Compound	Symmetry	Case	Method	Remark	Result
orthorhombic BaSrMnS3	Pnma	for T = 600 K	r2SCAN+rVV10	-	size of cubic forces relative to harmonic forces in per cent for classical thermal motion 27; percentage of the inverse lifetime of heat-carrying phonons due to four-phonon collisions 9; percentage contribution of tunneling to thermal conductivity 15
GexZn1−xSe (x = 0.625)	Pnma	disordered solid solution	r2SCAN+rVV10	The cell didn't keep the structure that is given, since its atoms moved up to 1.7 Å from their sites and it was strained by 10%, so its values are those of a distorted form; The semilocal gap was 0.05 eV narrower at other k-points than at the end members' valleys, so the gap is too wide by about that	mixing energy 80.1 meV atom⁻¹; regular-solution interaction parameter 0.683 eV per shared site; crystal density 5.13 g/cm^3; V/V_Vegard − 1 1.2 %
trigonal Mg2Ga7	P-31m	-	r2SCAN	-	real part ε1 of the complex permittivity for 633 nm light -31; imaginary part of the dielectric function at 633 nm 31
tetragonal ordered Mg0.5Zn0.5Te	P-4m2	-	r2SCAN+rVV10	-	modulus of elasticity in shear 17 GPa; modulus of elasticity 46 GPa
cubic AlSb (110) covered by hexagonal InN (11-20)	-	-	r2SCAN+rVV10	-	work of interfacial separation 1.67 J/m^2; minimum distance across the interface d_min 1.78 Å; dipole-induced potential shift at the interface -0.182 eV
monoclinic CaTi3O(PO4)3	P2_1/m	-	r2SCAN+U	-	elastic stiffness constant C11 90.2 GPa; elastic stiffness constant C12 61.3 GPa; elastic stiffness constant C13 62.9 GPa; elastic stiffness constant C22 258 GPa; elastic stiffness constant C23 47.8 GPa; elastic stiffness constant C33 175 GPa
orthorhombic Co2(TeO3)F2	Pnma	for T = 600 K	r2SCAN+U	-	size of cubic forces relative to harmonic forces in per cent for classical thermal motion 24; percentage of the inverse lifetime of heat-carrying phonons due to four-phonon collisions 10; percentage contribution of tunneling to thermal conductivity 26
tetragonal Ca2TaO4	I4/mmm	-	HSE06	doubtful: it includes the strain energy of another functional's geometry	formation energy per atom -2.9 eV atom⁻¹